Simulation summary

Br6CsSnV (P312) | r2SCAN+U+rVV10 | hole effective mass in the ab plane: 7.3 m_e
Al5CuNi4 (P4/mmm) | OFR2 | density of states within about 0.2 eV of the Fermi energy: 0.382 states/eV per atom
Co2FeAl0.75Si0.25 (Fm-3m), random alloy | r2SCAN meta-GGA | energy of mixing: -15.4 meV atom⁻¹ | symmetric Margules parameter W: -0.329 eV per shared site | total spin moment per atom: 1.31 Bohr magnetons per atom | calculated density: 7.43 g cm⁻³ | departure of the cell volume from Vegard's law (positive if larger): -0.1 %
AlNbO4/GaN heterojunction | r2SCAN with hybrid band edges (remark: a learned potential made the glass; this method failed a lab check: barrier for electrons) | conduction-band offset ΔE_c (insulator relative to the semiconductor): 1.29 eV
BaBi2F8 (C2/m) | r2SCAN meta-GGA | frequency ω of the strongest infrared-active mode: 92 1/cm | intensity of the strongest infrared line: 780 km/mol | total infrared absorption intensity: 4137 km/mol | highest infrared-active longitudinal optical mode frequency: 431 1/cm
Na2UNbO6 (P4mm) | r2SCAN+U | modulus of the niobium nuclear quadrupole coupling e²Qq/h: 69.0 MHz | highest Nb NQR frequency: 11.5 MHz
FePS (P2/m) | r2SCAN meta-GGA | spin polarization at E_F: -84 %
hexagonal Dy(OH)3 (P63/m) | r2SCAN meta-GGA | elastic shear modulus: 36.3 GPa | elastic modulus (E): 95.5 GPa | Poisson's ratio (μ): 0.32 | calculated density: 5.94 g cm⁻³ | bulk modulus under hydrostatic loading: 83.7 GPa | universal anisotropy index (5G_V/G_R + K_V/K_R − 6): 0.23 [experimental value: density 5780 kg/m³ (hexagonal)]
HoPdSn (Pnma) | r2SCAN meta-GGA | abs. cross section per particle volume (small sphere in water, 400–700 nm): 18 μm²/μm³ | abs. cross section per particle volume (small sphere in water, 700–1350 nm): 7.4 μm²/μm³
ordered Mg0.25Cd0.75O (P-43m), [110] axis strained by +1.5%, remaining dimensions unchanged | DFT (PBEsol) | frequency of the lowest Γ-point optical mode (negative values denote imaginary frequencies): 78.24 1/cm
Sr2PtCuSb2 (P-6m2) | r2SCAN meta-GGA | room-temperature resistivity: 32.3 uOhm cm
In0.1875Ga0.8125As/In0.375Al0.625P on GaAs(001) | HSE06 + spin-orbit coupling | conduction band lineup (second layer measured from the first layer): 0.226 eV | valence band lineup (first layer measured from the second layer): 0.881 eV | calculated bandgap of the first layer: 1.03 eV | calculated bandgap of the second layer: 2.14 eV
As2GeTe4 (R-3m) | rVV10 | frequency of the lowest Γ-point optical mode (negative values denote imaginary frequencies): -70.08 1/cm
Ba4HIN2 (R-3m), at the lattice parameters of Ba4N2HBr | DFT (PBEsol) | calculated minimum vertical band gap: 0.911 eV
BiClO2Pb (Cmcm) | r2SCAN shifted to the HSE06 gap | long-wavelength limit of the optical refractive index n_∞: 2.26 | high-frequency dielectric constant: 5.11 | optical constant n at 589 nm: 2.35 | long-wavelength Δn: 0.085 | double refraction for 589 nm light: 0.084 | reciprocal dispersive power: 19
Nd2O6W (P2_12_12_1) | HSE06 hybrid DFT (remark: 4f levels left out) | calculated band gap: 4.89 eV
BaCuP3Si2 (P2_1/m) | HSE06 + spin-orbit coupling | σ/τ (undoped, best-conducting axis, 600 K): 0.00012 ×10¹⁸ per Ω m s | σ/τ (undoped, best-conducting axis, 900 K): 0.0080 ×10¹⁸ per Ω m s | intrinsic conductivity per relaxation time σ/τ at 600 K along the second most conductive axis: 9.9e-05 ×10¹⁸ per Ω m s | intrinsic conductivity per relaxation time σ/τ at 900 K along the second most conductive axis: 0.0068 ×10¹⁸ per Ω m s | σ_3/τ (undoped, 600 K): 2.6e-05 ×10¹⁸ per Ω m s | σ_3/τ (undoped, 900 K): 0.0020 ×10¹⁸ per Ω m s
ordered HgSe0.5Te0.5 (R3m), at the lattice parameters of Cd2SeTe | r2SCAN meta-GGA (remark: without LO-TO splitting) | highest optical phonon frequency at Γ: 171 1/cm
Y2Al2Sn (Cmmm) | r2SCAN meta-GGA | incompressibility: 68 GPa
MnPt2Zr (P4/mmm), neutral carbon in an interstitial position (C_{i}), supercell size: 32 atoms | PBEsol+DMFT | highest long-lived on-site d-electron moment in the paramagnetic (PM) phase: 3.213 Bohr magnetons | maximum short-time (τ = 0) d-shell moment: 3.444 Bohr magnetons
Au11Cu2K3 (P2_1/m) | DFT (PBEsol) | net magnetization: 0.00 Bohr magnetons per atom
C12H8N2O4Zn (Fdd2) | r2SCAN+rVV10 | electron effective mass parallel to the layers: 12 m_e | conduction-band density-of-states effective mass: 18 m_e | effective density of states for electrons at T = 300 K: 1.9e+21 per cm³ | energy of the next conduction band above the lowest one: 0.00 eV | effective hole mass: 13 m_e | in-plane m_h*: 11 m_e
La2OSn2Y2 (I4/mmm) | r2SCAN meta-GGA | elastic shear modulus: 40.6 GPa | elastic modulus (E): 102 GPa | Poisson's ratio (μ): 0.26 | calculated density: 6.20 g cm⁻³ | bulk modulus under hydrostatic loading: 69.3 GPa | universal anisotropy index (5G_V/G_R + K_V/K_R − 6): 0.44
AgAlMg2Se4 (I-42m) | PET-OMAD-S (machine-learned potential) | V/N: 25.1 Å³ per atom
ZrNi2Sn2 (P4/nmm) | r2SCAN meta-GGA | electric field gradient V_zz at Zr: 3.90 ×10²¹ V/m² | EFG asymmetry parameter η at the Zr site: 0.00 | modulus of the zirconium nuclear quadrupole coupling e²Qq/h: 16.6 MHz | highest Zr NQR frequency: 4.98 MHz
Al2Ga3P3S3 (Pmm2) | r2SCAN meta-GGA | maximum e_33 over all directions: 0.17 C m⁻² | maximum longitudinal piezoelectric strain coefficient: 2.4 pC/N | largest shear piezoelectric modulus d: 6.3 pC/N | magnitude of the piezoelectric charge constant under hydrostatic pressure: 0.0 pC/N | piezoelectric voltage constant g_33 maximized over crystal orientation: 31.0 mV m/N | largest squared electromechanical coupling coefficient for thickness vibration: 0.3 %
CGaHf2 (R3m) | r2SCAN meta-GGA | real dielectric function ε_1(633 nm): 0.37 | imaginary part of the dielectric function at 633 nm: 16
In2SnTe (I-42d) | HSE06 hybrid DFT | calculated E_g (direct): 0.32 eV | calculated band gap with SOC: 0.12 eV
Au2F8LiNa (C2/m), under biaxial strain of +2.4% in the (001) plane | r2SCAN meta-GGA (remark: without LO-TO splitting) | highest optical phonon frequency at Γ: 598 1/cm
Cs4AuCuAs2 (C2/m) | PET-MAD-S 1.6 (machine-learned potential) | frequency of the lowest Γ-point optical mode (negative values denote imaginary frequencies): 37.11 1/cm
ScNi5Al7 (Imm2) | r2SCAN meta-GGA | unscreened Drude plasma energy: 2.85 eV | minimum principal-axis bare plasma energy ħω_p,min: 2.28 eV | first (lowest) plasmon energy: 17.47 eV | localized surface plasmon resonance quality factor −ε_1/ε_2 at 633 nm: 0.05 | percentage of solar radiation absorbed by an opaque slab: 41 % | visible transmittance T_vis at a film thickness of 10 nm: 26 %
AsNiO6Ti (P-31c) | r2SCAN+U shifted to the HSE06 gap | direct absorption edge (α = 10 μm⁻¹): 0.81 eV | maximum theoretical PV efficiency for a 0.5-micrometer-thick absorber (direct absorption only): 23.3 %